Calculated properties

Calculations on junitoite (CaZn₂Si₂O₇·H₂O) with r2SCAN meta-GGA yield an average phonon frequency of the Ca atoms of 204 1/cm, an average phonon frequency of the Zn atoms of 190 1/cm, an average phonon frequency of the H atoms of 1687 1/cm, an average phonon frequency of the Si atoms of 586 1/cm and an average phonon frequency of the O atoms of 484 1/cm.

With HSE06 with spin–orbit coupling, we obtain for electrons in Ba2Ta2O7 (Imma) a maximum power factor per unit relaxation time (PF/τ) for Seebeck magnitudes ≥ 100 μV/K at 300 K of 3.4 ×10¹⁰ W/(m K² s) and a maximum power factor per unit relaxation time (PF/τ) for Seebeck magnitudes ≥ 100 μV/K at 600 K of 13 ×10¹⁰ W/(m K² s).

Calculations on Pa3N4Se (P4/mmm) with r2SCAN meta-GGA yield an atomic volume of 16.4 Å^3/atom.

Calculations on C₆H₄CoN₄O₂ (P2₁2₁2₁) with r²SCAN+rVV10 yield a spacing between the uppermost valence band and the next one of like spin of 0.03 eV.

Calculations on GaPtTh (P6̄2m) with r2SCAN meta-GGA yield a magnitude of the Ga quadrupole coupling constant of 16.3 MHz and a max. NQR freq. (Ga) of 8.75 MHz.

With HSE06 hybrid DFT, we obtain for amorphous SiO₂–Al₂O₃–MgO (64.4 mol% SiO₂, 13 mol% Al₂O₃, 22.6 mol% MgO) (remark: a learned potential made the glass) a calculated band gap E_g including band-tail states of 5.773 eV.

With r²SCAN+rVV10, we obtain for amorphous SiO₂–Al₂O₃ (74.2 mol% SiO₂, 25.8 mol% Al₂O₃) (remark: a learned potential made the glass) a mass density ρ_m of 2.41 g cm⁻³.

Calculations on BaGeV₂O₈ (C2/m) with r2SCAN meta-GGA yield an elastic constant C11 of 77.2 GPa, an elastic constant C12 of 44.2 GPa, an elastic constant C13 of 25.9 GPa, an elastic constant C22 of 188 GPa, an elastic constant C23 of 55.9 GPa and an elastic constant C33 of 119 GPa.

With r2SCAN meta-GGA, we obtain for RaInO3 (Pm-3m) an atomic volume of 15.7 Å^3/atom.

Calculations on OsSe₂Br₁₂ (C2/m) with r²SCAN+rVV10 yield an average Bader volume of Os of 15.1 Å^3, an average Bader volume of Se of 16.9 Å^3 and an average Bader volume of Br of 34.0 Å^3.

Calculations on Li3PSe4 (P-43m) with r²SCAN+rVV10 yield an electron effective mass m* of 0.71 m_0.

With r2SCAN meta-GGA, we obtain for Cu₂Hf₃Ge₃ (Cmcm) an Im ε_inter at ħω = 3 eV of 14 and an Im ε_inter at ħω = 5 eV of 11.